- PuCe₂Ba₃O₉ in P3̄m1, no. 164: r2SCAN meta-GGA plutonium site moment 3.55 Bohr magnetons
- Sn₄Ni₈Gd₃ in P6₃mc, no. 186: r2SCAN meta-GGA gadolinium site moment 7.14 Bohr magnetons
- Am₂NpO₆ in P3̄m1, no. 164: r2SCAN meta-GGA neptunium site moment 2.21 Bohr magnetons, americium site moment 5.02 Bohr magnetons
- Rh₅FeY₂B₂ in P4/mbm, no. 127: r2SCAN meta-GGA yttrium site moment -0.04 Bohr magnetons, iron site moment 3.53 Bohr magnetons
- CeCl₂F₄ in P2/m, no. 10: r²SCAN+rVV10 cerium site moment 0.08 Bohr magnetons
- Co₂TiSc in P4/mmm, no. 123: r2SCAN meta-GGA scandium site moment -0.27 Bohr magnetons, titanium site moment -0.46 Bohr magnetons, cobalt site moment 1.27 Bohr magnetons
- AgMn(PO4)2 in P-1: r²SCAN+U silver site moment -0.31 Bohr magnetons, manganese site moment 2.58 Bohr magnetons
- GdTc3O12 in R3c: r2SCAN meta-GGA gadolinium site moment 6.85 Bohr magnetons
- Co₅FeGe₃ in P6₃/mcm, no. 193: r2SCAN meta-GGA iron site moment 2.84 Bohr magnetons
- Zn₂AgBa₈ in C2/m, no. 12: r2SCAN meta-GGA zinc site moment 0.05 Bohr magnetons
- CrLaSi₃ in P6₃/mmc, no. 194: r2SCAN meta-GGA lanthanum site moment -0.07 Bohr magnetons, chromium site moment 2.06 Bohr magnetons, silicon site moment -0.06 Bohr magnetons
- MoNa₃Br₈ in C222, no. 21: r²SCAN+U+rVV10 molybdenum site moment 1.57 Bohr magnetons